Simulation summary

At the r2SCAN+U level, triclinic Y2Co(SO4)2(TeO3)2 in P-1, no. 2 shows a nearest neighbours (S–O) of 1.47 Å, a nearest neighbours (Te–O) of 1.88 Å, a nearest neighbours (Co–O) of 2.06 Å and a nearest neighbours (Y–O) of 2.26 Å.

At the r2SCAN+rVV10 level, monoclinic C8H12N6O6 in P21/c, no. 14 shows a nearest neighbours (H–N) of 1.01 Å, a nearest neighbours (C–O) of 1.24 Å and a nearest neighbours (C–N) of 1.33 Å.

According to r2SCAN+rVV10, SmErNCl3 in C2/m has a nearest neighbours (Er–N) of 2.20 Å, a nearest neighbours (Sm–N) of 2.33 Å, a nearest neighbours (Er–Cl) of 2.72 Å and a nearest neighbours (Sm–Cl) of 2.81 Å.

At the r2SCAN+U level, tetragonal SrPu3V4O16 in P-4m2, no. 115 shows a nearest neighbours (V–O) of 1.69 Å, a nearest neighbours (Pu–O) of 2.36 Å and a nearest neighbours (Sr–O) of 2.45 Å.

At the r²SCAN level, tetragonal MgRuGe in I4mm, no. 107 shows a nearest neighbours (Ru–Ge) of 2.52 Å and a nearest neighbours (Mg–Ru) of 2.79 Å.

At the r²SCAN level, Mo6Fe11C5 in C2/m shows a nearest neighbours (Fe–C) of 1.95 Å, a nearest neighbours (Mo–C) of 2.09 Å and a nearest neighbours (Fe–Fe) of 2.44 Å.

At the r2SCAN+rVV10 level, Sc7NBr12 in R-3 shows a nearest neighbours (Sc–N) of 2.23 Å and a nearest neighbours (Sc–Br) of 2.67 Å.

At the r2SCAN+U level, orthorhombic CrWO4 in Cmmm, no. 65 shows a nearest neighbours (W–O) of 1.91 Å and a nearest neighbours (Cr–O) of 1.97 Å.

At the r²SCAN level, monoclinic Ta8Nb2Pd in C2/m, no. 12 shows a nearest neighbours (Ta–Ta) of 2.83 Å, a nearest neighbours (Ta–Nb) of 2.84 Å and a nearest neighbours (Ta–Pd) of 2.84 Å.

According to r²SCAN, Ba2Au7Ga in P-4m2 has a nearest neighbours (Au–Au) of 2.68 Å, a nearest neighbours (Au–Ga) of 2.69 Å and a nearest neighbours (Ba–Au) of 3.51 Å.

At the r2SCAN+U level, triclinic MnTiV2O6 in P1, no. 1 shows a nearest neighbours (Ti–O) of 1.89 Å, a nearest neighbours (V–O) of 1.92 Å and a nearest neighbours (Mn–O) of 2.06 Å.

According to r²SCAN, monoclinic ZrTi2NiPd3As4 in Pm, no. 6 has a nearest neighbours (Ni–As) of 2.38 Å, a nearest neighbours (Pd–As) of 2.42 Å, a nearest neighbours (Ti–As) of 2.52 Å and a nearest neighbours (Zr–As) of 2.68 Å.

At the r²SCAN level, BaMg3Au in Pm-3m shows a nearest neighbours (Mg–Au) of 2.62 Å and a nearest neighbours (Ba–Mg) of 3.70 Å.

According to r²SCAN, tetragonal RhIrGaAl in P4mm, no. 99 has a nearest neighbours (Rh–Ga) of 2.58 Å, a nearest neighbours (Rh–Al) of 2.59 Å and a nearest neighbours (Ir–Al) of 2.60 Å.

According to r²SCAN, orthorhombic Ta2Nb3Mo3 in Immm, no. 71 has a nearest neighbours (Ta–Mo) of 2.72 Å and a nearest neighbours (Nb–Mo) of 2.74 Å.

At the r²SCAN level, tetragonal Zr2Pt2AlSb in I-42d, no. 122 shows a nearest neighbours (Zr–Pt) of 2.66 Å, a nearest neighbours (Pt–Al) of 2.69 Å and a nearest neighbours (Pt–Sb) of 2.77 Å.

According to r²SCAN, tetragonal Ca2Sc4Bi3O2 in I4/mmm, no. 139 has a nearest neighbours (Sc–O) of 2.23 Å, a nearest neighbours (Ca–O) of 2.49 Å, a nearest neighbours (Sc–Bi) of 3.02 Å and a nearest neighbours (Ca–Bi) of 3.17 Å.

According to r²SCAN, cubic TmCu4Ag in F-43m, no. 216 has a nearest neighbours (Cu–Cu) of 2.47 Å, a nearest neighbours (Cu–Ag) of 2.91 Å and a nearest neighbours (Tm–Cu) of 2.92 Å.

According to r²SCAN, orthorhombic Cr(SH)S in Pnma, no. 62 has a nearest neighbours (H–S) of 1.37 Å and a nearest neighbours (Cr–S) of 2.36 Å.

At the r²SCAN level, orthorhombic MnNiP in Pnma, no. 62 shows a nearest neighbours (Ni–P) of 2.23 Å and a nearest neighbours (Mn–P) of 2.46 Å.

According to r2SCAN+U+rVV10, Rb2CrBr6 in Fm-3m has a nearest neighbours (Cr–Br) of 2.50 Å and a nearest neighbours (Rb–Br) of 3.64 Å.

According to r²SCAN, cubic Cr4RhIr in F-43m, no. 216 has a nearest neighbours (Cr–Cr) of 2.30 Å, a nearest neighbours (Cr–Rh) of 2.74 Å and a nearest neighbours (Cr–Ir) of 2.75 Å.

According to r2SCAN+U, orthorhombic Sr3MgMn2O7 in Pmm2, no. 25 has a nearest neighbours (Mn–O) of 1.85 Å, a nearest neighbours (Mg–O) of 1.94 Å and a nearest neighbours (Sr–O) of 2.36 Å.

According to r²SCAN, Ti3VS6 in R-3 has a nearest neighbours (Ti–S) of 2.43 Å and a nearest neighbours (V–S) of 2.45 Å.

At the r²SCAN level, hexagonal BaZnGa in P-6m2, no. 187 shows a nearest neighbours (Zn–Ga) of 2.54 Å and a nearest neighbours (Ba–Zn) of 3.61 Å.

At the r²SCAN level, cubic BaCaZnSn in F-43m, no. 216 shows a nearest neighbours (Ba–Sn) of 3.46 Å, a nearest neighbours (Ba–Zn) of 3.46 Å and a nearest neighbours (Ca–Zn) of 3.46 Å.

At the r²SCAN level, Ti2RhN in R-3m shows a nearest neighbours (Ti–N) of 2.08 Å and a nearest neighbours (Ti–Rh) of 2.69 Å.

According to r²SCAN, monoclinic Zr7In3 in C2/m, no. 12 has a nearest neighbours (Zr–In) of 3.09 Å and a nearest neighbours (Zr–Zr) of 3.10 Å.

According to r2SCAN+U, triclinic CaW2O6 in P1, no. 1 has a nearest neighbours (W–O) of 1.89 Å and a nearest neighbours (Ca–O) of 2.36 Å.

According to r²SCAN, tetragonal ReGaGe in I4mm, no. 107 has a nearest neighbours (Re–Ge) of 2.64 Å and a nearest neighbours (Ga–Ge) of 2.66 Å.

At the r²SCAN level, cubic Sc3Ni20P6 in Fm-3m, no. 225 shows a nearest neighbours (Ni–P) of 2.16 Å and a nearest neighbours (Sc–Ni) of 2.58 Å.

At the r²SCAN level, monoclinic MgCu2Au6 in C2/m, no. 12 shows a nearest neighbours (Mg–Au) of 2.68 Å and a nearest neighbours (Cu–Au) of 2.76 Å.